DFT results

Rb4HfS4 (I-42m, no. 121); DSH; computed band gap 5.06 eV
wittichenite (BiCu3S3); r²SCAN (remark: signs depend on the cell's orientation); piezoelectric strain coefficient (d14) 9.8 pC/N; piezoelectric strain coefficient (d25) 4.6 pC/N; piezoelectric strain coefficient (d36) 17.6 pC/N
Zr2Ru3PdSi3 (Amm2); r²SCAN; lattice constant a 3.761 Å; lattice constant b 10.89 Å; lattice constant c 6.669 Å; density 8.224 g/cm³; mean distance to the nearest neighbour 2.519 Å; shortest distance between two atoms 2.426 Å
CaAg2S2 (I41/amd); r2SCAN+rVV10; formation energy -1.00 eV/atom
antifluorite Na2O; r²SCAN; energy above hull 0.0 meV/atom; cohesive energy 3.02 eV/atom; density 2.48 g/cm³ [measured: cohesive energy 210.3 kcal/mol, density 2.395 g/cm³]
Y2S3(10-1)/CdTe(110) interface; r2SCAN+rVV10; work of separation 0.43 J/m²; shortest distance across 2.50 Å; interface dipole -0.17 eV
BaAcTcN4 (P21/m); r2SCAN shifted to the HSE06 gap; onset of direct absorption at 1 per μm 2.94 eV; computed onset above band gap 0.16 eV; onset of direct absorption at 10 per μm 3.41 eV; direct absorption at 589 nm 0.00 per μm; efficiency of an ideal solar cell 0.5 μm thick by direct absorption 4.8 %
Ag2CdSnSe2S2 (Fmm2, no. 42), selenium monovacancy, in the growth environment that most promotes this defect; r2SCAN+rVV10 with HSE06 band edges (remark: further charges may be stable); formation energy with Fermi level at valence band top (charge 0) 1.60 eV
Hf3Rh2Al3 (P-62m, no. 189); r²SCAN; resistivity times mean free path along worst axis 28.8 ×10⁻¹⁶ Ω m²
Nb(110) deposited on Y2GeO5(20-1); r2SCAN+rVV10 with HSE06 band edges (remark: this method failed a lab check: a barrier's change between two metals on one substrate); electron barrier 1.58 eV; hole barrier 4.28 eV
TbAsO4(100) on CaIr2P2(10-10); r2SCAN+rVV10 with HSE06 band edges (remark: 4f levels left out); valence offset (film less substrate) -4.88 eV; conduction offset (film less substrate) 0.45 eV
CaCu3Ti4O12 (Im-3); r²SCAN; mean phonon frequency (Ca) 188 cm-1; mean phonon frequency (Cu) 207 cm-1; mean phonon frequency (Ti) 280 cm-1; mean phonon frequency (O) 432 cm-1
NiPS3(001) on Nb2O5(100); r2SCAN+rVV10 with HSE06 band edges; valence offset (film less substrate) 1.94 eV; conduction offset (film less substrate) 0.82 eV
PHF4 (P212121, no. 19); r2SCAN+rVV10; formation energy -2.28 eV/atom
B2NP (P-4m2, no. 115), at 2 GPa; r²SCAN; lattice constant a 2.896 Å; lattice constant c 8.143 Å; density 3.240 g/cm³; mean distance to the nearest neighbour 1.746 Å; shortest distance from N to its first shell of neighbours 1.671 Å; longest distance from N to its first shell of neighbours 1.685 Å
Gd2Co2I (P-6m2, no. 187); r²SCAN; plasma frequency 2.21 eV; rms Fermi velocity 2.20 ×10⁵ m/s; resistivity times mean free path 29.8 ×10⁻¹⁶ Ω m²; lowest plasma frequency 0.75 eV; highest plasma frequency 2.65 eV; resistivity times mean free path along best axis 21.6 ×10⁻¹⁶ Ω m²